Simulation summary

| crystal | symmetry | system | method | remark | result |
|---|---|---|---|---|---|
| cubic Ni4MgCa (111) surface | F-43m | top layer Ca, then 3 Ni | r2SCAN | - | vacuum work function 2.18 eV |
| monoclinic Bi2Y2O | C2/m | - | r2SCAN+rVV10 | - | Y 4d electron count per atom (filled states) 1.7; barycentre of the filled part of the Y 4d band referenced to the Fermi energy -3.48 eV; Bi 6s electron count per atom (filled states) 1.7; barycentre of the filled part of the Bi 6s band referenced to the Fermi energy -11.03 eV; Bi 6p electron count per atom (filled states) 3.6; barycentre of the filled part of the Bi 6p band referenced to the Fermi energy -2.53 eV |
| tetragonal ZnTaMg | P4/nmm | - | MACE-MPA-0 (machine-learned potential) | - | heat of formation 0.04 eV per atom |
| monoclinic Tl2Li3I5 | C2/m | - | r2SCAN+rVV10 shifted to the HSE06 gap | - | direct absorption onset at α = 1 μm⁻¹ 3.93 eV; computed blueshift of the absorption onset from the bandgap 0.28 eV; direct absorption onset at α = 10 μm⁻¹ 4.37 eV; direct absorption coefficient at 589 nm 0.00 per μm; limiting efficiency of a 0.5-micrometre-thick solar cell based on the direct absorption spectrum 0.2 % |
| AgInTe2(001) (I-42d)/CdS(10-10) (P63mc) junction | - | - | r2SCAN+rVV10 with HSE06 band edges | - | VBO (AgInTe2 − CdS) 0.62 eV; CBO (AgInTe2 − CdS) -0.77 eV |
| tetragonal ZnPtCoTa | I-4m2 | - | PBEsol | - | lowest zone-centre optic mode frequency (negative when imaginary) 136.6 cm-1 |
| hexagonal NiFrI3 | P63/mmc | - | r2SCAN+U+rVV10 shifted to the HSE06 gap | - | computed blueshift of the absorption onset from the bandgap 0.25 eV; direct absorption onset at α = 10 μm⁻¹ 3.02 eV; direct absorption coefficient at 589 nm 0.00 per μm; limiting efficiency of a 0.5-micrometre-thick solar cell based on the direct absorption spectrum 5.6 % |
| tetragonal ordered Mg0.25Cd0.75Te | I-42m | CB electrons | r2SCAN with spin–orbit coupling | - | maximum PF/τ at 300 K 1.4 ×10¹⁰ W/(m K² s); maximum PF/τ at 600 K 3.8 ×10¹⁰ W/(m K² s); maximum PF/τ at 900 K 7.0 ×10¹⁰ W/(m K² s) |
| cubic Pb3P2S8 (100) surface | P213 | top layer S (out of 3 S), then S, Pb, 2 S (out of 3 S) and P, from the bulk band edges | r2SCAN+rVV10 | - | VBM depth below vacuum 6.14 eV |
| α-FeP4 | - | - | vdW-DF3-opt2 | - | unit-cell edge length a 4.610 Å; length of lattice vector b 13.659 Å; lattice constant c 6.994 Å; angle between the a and c axes 101.55 ° |
| α-AuTi | - | - | r2SCAN | without LO-TO splitting | top zone-centre optical mode 287 cm-1 |
| C30H28N6NiO4S2 | P-1 | - | r2SCAN+rVV10 | - | computed E_gap 1.62 eV |
| cubic K3SbO4 | P-43n | - | vdW-DF3-opt2 | - | CBM effective mass 0.47 mₑ |
| trigonal Pr2O2Se | P-3m1 | - | r2SCAN | - | Pugh's ratio B/G 1.90; P-wave velocity VP 5.25 km/s; transverse speed of sound 2.92 km/s; average sound speed v_avg 3.25 km/s; Debye temp. 356 K; amorphous limit of the lattice thermal conductivity 0.83 W m-1 K-1 |
| scheelite VLuO4 | - | 600 K | r2SCAN | - | phonon thermal conductivity 3.3 W m-1 K-1; lattice thermal conductivity without isotope scattering 3.3 W m-1 K-1; phonon thermal conductivity for a grain size of 100 nm 2.8 W m-1 K-1; phonon thermal diffusivity 1.0 mm²/s; heat capacity at constant volume (Cv) 3.34 MJ/(m³ K); heat-capacity-weighted relative anharmonic linewidth (% of phonon frequency) 3.9 |
| R-3m Sb(01-15) on P21/m V2O5(001) | - | - | r2SCAN+rVV10 with HSE06 band edges | this method failed a lab check: a barrier's change between two metals on one substrate | Schottky barrier Φn 0.36 eV; Schottky barrier Φp 2.47 eV |